Calculated properties

At the r²SCAN+rVV10 level, orthorhombic GaSnON [No. 29] shows a u_rms(O) along a at 298 K of 0.091 Å, an O rms displacement from equilibrium along b, ⟨u_b²⟩^(1/2), at 298 K of 0.100 Å, an rms thermal displacement of O atoms parallel to c at 298 K of 0.090 Å, a u_rms(N) along a at 298 K of 0.074 Å, a N rms displacement from equilibrium along b, ⟨u_b²⟩^(1/2), at 298 K of 0.086 Å and an rms thermal displacement of N atoms parallel to c at 298 K of 0.071 Å.

According to r²SCAN+rVV10, BaIn2Te2Se2 [Cccm] has a u_rms(Ba) along a at 298 K of 0.149 Å, a Ba rms displacement from equilibrium along b, ⟨u_b²⟩^(1/2), at 298 K of 0.111 Å, an rms thermal displacement of Ba atoms parallel to c at 298 K of 0.128 Å, a u_rms(In) along a at 298 K of 0.101 Å, an In rms displacement from equilibrium along b, ⟨u_b²⟩^(1/2), at 298 K of 0.143 Å and an rms thermal displacement of In atoms parallel to c at 298 K of 0.138 Å.

At the r²SCAN+U level, monoclinic Sr3Cr2TiO9 [No. 5] shows a u_rms(Sr) along a at 298 K of 0.076 Å, a Sr rms displacement from equilibrium along b, ⟨u_b²⟩^(1/2), at 298 K of 0.075 Å, an rms thermal displacement of Sr atoms parallel to c at 298 K of 0.076 Å, a u_rms(Cr) along a at 298 K of 0.056 Å, a Cr rms displacement from equilibrium along b, ⟨u_b²⟩^(1/2), at 298 K of 0.053 Å and an rms thermal displacement of Cr atoms parallel to c at 298 K of 0.054 Å.

According to DFT-r2SCAN, Ba3Lu4O9 [R3] has an rms thermal displacement of Ba atoms parallel to c at 298 K of 0.167 Å, an rms displacement of Ba perpendicular to c at 298 K of 0.094 Å, an rms thermal displacement of Lu atoms parallel to c at 298 K of 0.065 Å, an rms displacement of Lu perpendicular to c at 298 K of 0.066 Å, an rms thermal displacement of O atoms parallel to c at 298 K of 0.094 Å and an rms displacement of O perpendicular to c at 298 K of 0.103 Å.

According to r²SCAN+rVV10, Ge4Se3S [P-1] has a u_rms(S) along a at 298 K of 0.120 Å, a S rms displacement from equilibrium along b, ⟨u_b²⟩^(1/2), at 298 K of 0.120 Å and an rms thermal displacement of S atoms parallel to c at 298 K of 0.116 Å.

At the DFT-r2SCAN level, tetragonal ZnAl2GeN4 [No. 121] shows an rms thermal displacement of Zn atoms parallel to c at 298 K of 0.069 Å, an rms displacement of Zn perpendicular to c at 298 K of 0.065 Å, an rms thermal displacement of Al atoms parallel to c at 298 K of 0.058 Å, an rms displacement of Al perpendicular to c at 298 K of 0.057 Å, an rms thermal displacement of Ge atoms parallel to c at 298 K of 0.052 Å and an rms displacement of Ge perpendicular to c at 298 K of 0.053 Å.

At the DFT-r2SCAN level, orthorhombic Ca2GeO4 [No. 62] shows a u_rms(O) along a at 298 K of 0.091 Å, an O rms displacement from equilibrium along b, ⟨u_b²⟩^(1/2), at 298 K of 0.087 Å and an rms thermal displacement of O atoms parallel to c at 298 K of 0.081 Å.

According to DFT-r2SCAN, monoclinic Sc2(SeO3)(SeO4)(TeO3) [No. 14] has a u_rms(Se) along a at 298 K of 0.085 Å, a Se rms displacement from equilibrium along b, ⟨u_b²⟩^(1/2), at 298 K of 0.092 Å, an rms thermal displacement of Se atoms parallel to c at 298 K of 0.095 Å, a u_rms(O) along a at 298 K of 0.110 Å, an O rms displacement from equilibrium along b, ⟨u_b²⟩^(1/2), at 298 K of 0.121 Å and an rms thermal displacement of O atoms parallel to c at 298 K of 0.131 Å.

At the r²SCAN+rVV10 level, In4Se3S2 [C2/m] shows a u_rms(In) along a at 298 K of 0.111 Å, an In rms displacement from equilibrium along b, ⟨u_b²⟩^(1/2), at 298 K of 0.097 Å, an rms thermal displacement of In atoms parallel to c at 298 K of 0.110 Å, a u_rms(Se) along a at 298 K of 0.101 Å, a Se rms displacement from equilibrium along b, ⟨u_b²⟩^(1/2), at 298 K of 0.093 Å and an rms thermal displacement of Se atoms parallel to c at 298 K of 0.101 Å.

According to DFT-r2SCAN, orthorhombic Ba3Ti2O7 [No. 42] has a u_rms(O) along a at 298 K of 0.085 Å, an O rms displacement from equilibrium along b, ⟨u_b²⟩^(1/2), at 298 K of 0.081 Å and an rms thermal displacement of O atoms parallel to c at 298 K of 0.085 Å.

At the DFT-r2SCAN level, monoclinic Ti6C5 [No. 12] shows a u_rms(Ti) along a at 298 K of 0.051 Å, a Ti rms displacement from equilibrium along b, ⟨u_b²⟩^(1/2), at 298 K of 0.050 Å, an rms thermal displacement of Ti atoms parallel to c at 298 K of 0.051 Å, a u_rms(C) along a at 298 K of 0.058 Å, a C rms displacement from equilibrium along b, ⟨u_b²⟩^(1/2), at 298 K of 0.058 Å and an rms thermal displacement of C atoms parallel to c at 298 K of 0.058 Å.

At the DFT-r2SCAN level, Ba4MnGa2S6F4 [Cmce] shows a u_rms(Ga) along a at 298 K of 0.097 Å, a Ga rms displacement from equilibrium along b, ⟨u_b²⟩^(1/2), at 298 K of 0.089 Å, an rms thermal displacement of Ga atoms parallel to c at 298 K of 0.096 Å, a u_rms(S) along a at 298 K of 0.111 Å, a S rms displacement from equilibrium along b, ⟨u_b²⟩^(1/2), at 298 K of 0.097 Å and an rms thermal displacement of S atoms parallel to c at 298 K of 0.109 Å.

At the DFT-r2SCAN level, orthorhombic SrSnS3 [No. 62] shows a u_rms(Sr) along a at 298 K of 0.118 Å, a Sr rms displacement from equilibrium along b, ⟨u_b²⟩^(1/2), at 298 K of 0.090 Å, an rms thermal displacement of Sr atoms parallel to c at 298 K of 0.110 Å, a u_rms(Sn) along a at 298 K of 0.094 Å, a Sn rms displacement from equilibrium along b, ⟨u_b²⟩^(1/2), at 298 K of 0.083 Å and an rms thermal displacement of Sn atoms parallel to c at 298 K of 0.090 Å.

According to DFT-r2SCAN, orthorhombic YWB4 [No. 55] has a u_rms(B) along a at 298 K of 0.058 Å, a B rms displacement from equilibrium along b, ⟨u_b²⟩^(1/2), at 298 K of 0.058 Å and an rms thermal displacement of B atoms parallel to c at 298 K of 0.063 Å.

At the r²SCAN+rVV10 level, Cs3Fe2S4 [Pnma] shows a u_rms(S) along a at 298 K of 0.139 Å, a S rms displacement from equilibrium along b, ⟨u_b²⟩^(1/2), at 298 K of 0.118 Å and an rms thermal displacement of S atoms parallel to c at 298 K of 0.125 Å.

At the DFT-r2SCAN level, ZnH2Se2O8 [P21/c] shows a u_rms(Se) along a at 298 K of 0.099 Å, a Se rms displacement from equilibrium along b, ⟨u_b²⟩^(1/2), at 298 K of 0.094 Å, an rms thermal displacement of Se atoms parallel to c at 298 K of 0.110 Å, a u_rms(O) along a at 298 K of 0.138 Å, an O rms displacement from equilibrium along b, ⟨u_b²⟩^(1/2), at 298 K of 0.135 Å and an rms thermal displacement of O atoms parallel to c at 298 K of 0.140 Å.

According to r²SCAN+rVV10, hexagonal BiTeCl [No. 186] has an rms thermal displacement of Bi atoms parallel to c at 298 K of 0.158 Å, an rms displacement of Bi perpendicular to c at 298 K of 0.107 Å, an rms thermal displacement of Te atoms parallel to c at 298 K of 0.137 Å, an rms displacement of Te perpendicular to c at 298 K of 0.110 Å, an rms thermal displacement of Cl atoms parallel to c at 298 K of 0.143 Å and an rms displacement of Cl perpendicular to c at 298 K of 0.141 Å.

At the DFT-r2SCAN level, monoclinic Na3Sc(BO3)2 [No. 14] shows a u_rms(Na) along a at 298 K of 0.121 Å, a Na rms displacement from equilibrium along b, ⟨u_b²⟩^(1/2), at 298 K of 0.133 Å, an rms thermal displacement of Na atoms parallel to c at 298 K of 0.137 Å, a u_rms(Sc) along a at 298 K of 0.073 Å, a Sc rms displacement from equilibrium along b, ⟨u_b²⟩^(1/2), at 298 K of 0.070 Å and an rms thermal displacement of Sc atoms parallel to c at 298 K of 0.094 Å.

According to DFT-r2SCAN, triclinic Sr2Ru7O18 [No. 2] has a u_rms(Sr) along a at 298 K of 0.097 Å, a Sr rms displacement from equilibrium along b, ⟨u_b²⟩^(1/2), at 298 K of 0.107 Å, an rms thermal displacement of Sr atoms parallel to c at 298 K of 0.120 Å, a u_rms(Ru) along a at 298 K of 0.058 Å, a Ru rms displacement from equilibrium along b, ⟨u_b²⟩^(1/2), at 298 K of 0.056 Å and an rms thermal displacement of Ru atoms parallel to c at 298 K of 0.059 Å.

According to DFT-r2SCAN, MgInRhO4 [P4122] has an rms thermal displacement of O atoms parallel to c at 298 K of 0.074 Å and an rms displacement of O perpendicular to c at 298 K of 0.074 Å.

According to DFT-r2SCAN, CaLa2RhO6 [P21/c] has a u_rms(Ca) along a at 298 K of 0.070 Å, a Ca rms displacement from equilibrium along b, ⟨u_b²⟩^(1/2), at 298 K of 0.072 Å, an rms thermal displacement of Ca atoms parallel to c at 298 K of 0.073 Å, a u_rms(La) along a at 298 K of 0.077 Å, a La rms displacement from equilibrium along b, ⟨u_b²⟩^(1/2), at 298 K of 0.074 Å and an rms thermal displacement of La atoms parallel to c at 298 K of 0.080 Å.

At the r²SCAN+U level, triclinic Na2Co(SeO4)2·2H2O [No. 2] shows a u_rms(H) along a at 298 K of 0.179 Å, a H rms displacement from equilibrium along b, ⟨u_b²⟩^(1/2), at 298 K of 0.173 Å, an rms thermal displacement of H atoms parallel to c at 298 K of 0.152 Å, a u_rms(Se) along a at 298 K of 0.085 Å, a Se rms displacement from equilibrium along b, ⟨u_b²⟩^(1/2), at 298 K of 0.093 Å and an rms thermal displacement of Se atoms parallel to c at 298 K of 0.093 Å.

At the DFT-r2SCAN level, monoclinic Cr2VS4 [No. 12] shows a u_rms(S) along a at 298 K of 0.077 Å, a S rms displacement from equilibrium along b, ⟨u_b²⟩^(1/2), at 298 K of 0.073 Å and an rms thermal displacement of S atoms parallel to c at 298 K of 0.074 Å.

According to r²SCAN+rVV10, trigonal BiSb2Te3 [No. 164] has an rms thermal displacement of Bi atoms parallel to c at 298 K of 0.141 Å, an rms displacement of Bi perpendicular to c at 298 K of 0.110 Å, an rms thermal displacement of Sb atoms parallel to c at 298 K of 0.141 Å, an rms displacement of Sb perpendicular to c at 298 K of 0.110 Å, an rms thermal displacement of Te atoms parallel to c at 298 K of 0.117 Å and an rms displacement of Te perpendicular to c at 298 K of 0.102 Å.

According to r²SCAN+U, monoclinic Na2CrCl4 [No. 14] has a u_rms(Cl) along a at 298 K of 0.143 Å, a Cl rms displacement from equilibrium along b, ⟨u_b²⟩^(1/2), at 298 K of 0.137 Å and an rms thermal displacement of Cl atoms parallel to c at 298 K of 0.139 Å.

According to r²SCAN+U, orthorhombic MnTeO3 [No. 62] has a u_rms(O) along a at 298 K of 0.097 Å, an O rms displacement from equilibrium along b, ⟨u_b²⟩^(1/2), at 298 K of 0.093 Å and an rms thermal displacement of O atoms parallel to c at 298 K of 0.091 Å.

According to DFT-r2SCAN, orthorhombic Y2RhSbO7 [No. 74] has a u_rms(Y) along a at 298 K of 0.066 Å, an Y rms displacement from equilibrium along b, ⟨u_b²⟩^(1/2), at 298 K of 0.073 Å, an rms thermal displacement of Y atoms parallel to c at 298 K of 0.069 Å, a u_rms(Rh) along a at 298 K of 0.049 Å, a Rh rms displacement from equilibrium along b, ⟨u_b²⟩^(1/2), at 298 K of 0.050 Å and an rms thermal displacement of Rh atoms parallel to c at 298 K of 0.049 Å.

According to DFT-r2SCAN, tetragonal ZnGa2SiAs4 [No. 121] has an rms thermal displacement of As atoms parallel to c at 298 K of 0.084 Å and an rms displacement of As perpendicular to c at 298 K of 0.083 Å.

At the DFT-r2SCAN level, tetragonal ordered CoGa0.75Al0.25 [No. 123] shows an rms thermal displacement of Co atoms parallel to c at 298 K of 0.064 Å, an rms displacement of Co perpendicular to c at 298 K of 0.066 Å, an rms thermal displacement of Ga atoms parallel to c at 298 K of 0.063 Å, an rms displacement of Ga perpendicular to c at 298 K of 0.064 Å, an rms thermal displacement of Al atoms parallel to c at 298 K of 0.063 Å and an rms displacement of Al perpendicular to c at 298 K of 0.065 Å.

According to DFT-r2SCAN, calcium ferrite-type SrSc2O4 has a u_rms(O) along a at 298 K of 0.073 Å, an O rms displacement from equilibrium along b, ⟨u_b²⟩^(1/2), at 298 K of 0.069 Å and an rms thermal displacement of O atoms parallel to c at 298 K of 0.073 Å.

According to r²SCAN+U, trigonal MgMnSbO6 [No. 163] has an rms thermal displacement of O atoms parallel to c at 298 K of 0.092 Å and an rms displacement of O perpendicular to c at 298 K of 0.079 Å.

At the DFT-r2SCAN level, trigonal La6FeGe2S14 [No. 143] shows an rms thermal displacement of La atoms parallel to c at 298 K of 0.094 Å, an rms displacement of La perpendicular to c at 298 K of 0.090 Å, an rms thermal displacement of Fe atoms parallel to c at 298 K of 0.128 Å, an rms displacement of Fe perpendicular to c at 298 K of 0.103 Å, an rms thermal displacement of Ge atoms parallel to c at 298 K of 0.077 Å and an rms displacement of Ge perpendicular to c at 298 K of 0.092 Å.